First-principles data

Task: estimate the r2SCAN result for the (103) surface plane of LaZnPO (space group P4/nmm) (remark: may be polar).
Answer: E_surf 0.94 J/m2